Calculated properties

* AgCuPO4 (Pbca): r²SCAN+U cell volume (56 atoms) 675.9 Å³
* SiO2 (P1): PBEsol unit cell volume 207.1 Å³, number of atoms in the cell 12
* Al2ZnSe4 (#160): r²SCAN+D3(BJ) volume of the conventional unit cell (hexagonal axes) 474.6 Å³, number of atoms in the cell 21, volume per atom 22.60 Å³
* Hf2PtS2Te3Se (Cm): r²SCAN+D3(BJ) cell volume V 481.6 Å³, number of formula units Z 2
* TaSbV2O10 (#6): LDA volume of the unit cell (14 atoms) 177.4 Å³
* Al2Cu2Pt (#156): r2SCAN conventional cell volume 73.30 Å³, number of formula units Z 1
* AlLa (#63): r2SCAN volume of the unit cell (Z = 4) 239.4 Å³
* NiFe4P (#164): r2SCAN conventional cell volume (Z = 1) 67.20 Å³
* CuFeSc2 (#225): r2SCAN unit cell volume (Z = 4) 263.0 Å³
* AmCsSe2 (#194): r²SCAN+rVV10 cell volume 268.1 Å³, number of formula units Z 2
* CaLa2Cu3 (P4/mmm): r2SCAN volume of the conventional unit cell (Z = 1) 141.7 Å³
* TlCsF2 (#129): r²SCAN+rVV10 cell volume 177.1 Å³, number of formula units Z 2, volume per atom 22.14 Å³
* NiB8 (#12): r2SCAN conventional cell volume (Z = 16) 1092 Å³, volume per atom 7.580 Å³
* ZnMgTe2 (#156): PET-OMat-S (machine-learned potential) cell volume 128.3 Å³, number of formula units Z 1
* OsSr3O7 (#127): r2SCAN volume of the unit cell (Z = 2) 306.5 Å³
* Ti4Ge2Ni3Si3 (C2): r2SCAN conventional cell volume 336.9 Å³, number of formula units Z 2
* AuLaSb (#187): r²SCAN+rVV10 conventional cell volume 161.2 Å³, number of formula units Z 2, volume per atom 26.87 Å³
* double perovskite WNiBa2O6: revTPSS unit cell volume (40 atoms) 523.2 Å³
* Zr4SbC2As (#187): HSE03 unit-cell volume 136.1 Å³, number of atoms in the cell 8
* Zr8O3N6 (R-3m): r2SCAN unit-cell volume (hexagonal axes, Z = 3) 624.2 Å³
* PbYPS (#123): PET-OMAD-S (machine-learned potential) volume of the conventional unit cell 94.52 Å³, number of formula units Z 1, volume per atom 23.63 Å³
* Zn4Be2S5Se (#156): MACE-MPA-0 (machine-learned potential) unit cell volume 226.4 Å³, number of formula units Z 1
* NaIO3 (#161): LDA conventional cell volume (hexagonal axes, 30 atoms) 426.7 Å³, volume per atom 14.22 Å³
* MgZnCd2F8 (Immm): PET-OMat-S (machine-learned potential) unit cell volume 333.8 Å³, number of atoms in the cell 24
* In2PSb (#160): MACE-MPA-0 (machine-learned potential) volume of the conventional unit cell (hexagonal axes) 374.4 Å³, number of formula units Z 3, volume per atom 31.20 Å³
* Lu3ThP4 (Pm-3m): r2SCAN cell volume (Z = 1) 179.2 Å³
* Ca5Ge5Si2 (#12): r2SCAN unit-cell volume (Z = 2) 558.2 Å³, volume per atom 23.26 Å³
* antiperovskite Lu3InN (Pm-3m): PBE volume of the conventional unit cell (5 atoms) 103.3 Å³
* BiTaTi (#129): SevenNet-0 (machine-learned potential) cell volume V 120.3 Å³, number of atoms in the cell 6
* LaFe4B4 (P42/n): PBE volume of the unit cell 192.4 Å³, number of formula units Z 2
* InZnAgSe3 (#8): r2SCAN unit cell volume 314.2 Å³, number of formula units Z 2, volume per atom 26.18 Å³
* Zn4Pt15Pd (#123): r2SCAN volume of the unit cell (Z = 1) 296.8 Å³